Q: What does r2SCAN give for NiSbAs (space group P2/m, No. 10)?
A: The permittivity at 633 nm (ε1) is 5.3 and the permittivity at 633 nm (ε2) is 33.